Computed values

Formula	Symmetry	Method	Remark	Result
Ta3Nb3Sn2	R32, no. 155	r2SCAN meta-GGA	-	total magnetic moment 0.00 μB per formula unit
FeGaAl	I4mm	r2SCAN meta-GGA	-	total spin moment per formula unit 0.00 μB
Cs2CaI4	I4/mmm, no. 139	r²SCAN+rVV10	-	total spin moment per formula unit 0.00 μB
Ca3Cu2O4Br2	I4/mmm	GGA-PBE	-	net moment 0.00 μB per formula unit
ScTi2B6	P6/mmm	r2SCAN meta-GGA	-	net magnetic moment 0.00 μB/formula unit
CoAgCu6	P2/m, no. 10	GGA-PBEsol	another spin order may be lower	net magnetic moment per formula unit 1.36 μB
Zr3Cu4Ge4	Immm	GGA-PBEsol	-	total spin moment per formula unit 0.00 μB
Co2PdAu5Ni6	C2, no. 5	r2SCAN meta-GGA	another spin order may be lower	magnetic moment per formula unit 8.03 μB
Co2Ti10N5I3	P-4m2	GGA-PBEsol	the magnetic order is undecided	net magnetic moment per formula unit 2.02 μB
Ag4Cu4Al8OTe15	P1	HSEsol	-	magnetic moment per formula unit 0.00 μB
Cs2SrTi2O6	I4/mmm	r2SCAN meta-GGA	-	net moment 0.00 μB/formula unit
LiAlSnS4	I-4	r2SCAN meta-GGA	-	total spin moment 0.00 μB/formula unit
GdReMnH7	R3m, no. 160	r2SCAN meta-GGA	-	net moment 0.00 μB per formula unit
Li3Ba2Ca	P6_3/mmc, no. 194	r2SCAN meta-GGA	-	magnetic moment 0.00 μB/formula unit
Ti2AgC	P6_3/mmc, no. 194	r2SCAN meta-GGA	-	total spin moment per formula unit 0.55 μB
CoF3	Cmmm, no. 65	r²SCAN+U	-	net moment 0.00 μB per formula unit